Computed values

At the r2SCAN+U level, CdF6MnTl2 [Fm-3m, no. 225] shows a highest NQR line (Mn) of 0.056 MHz, a field gradient Vzz (F) of 6.51 ×10²¹ V/m² and a field gradient's asymmetry (F) of 0.00.

At the r2SCAN meta-GGA level, Sr$_{2}$LaSbO$_{6}$ [Fm$\bar{3}$m, No. 225] shows a highest NQR line (O) of 0.804 MHz.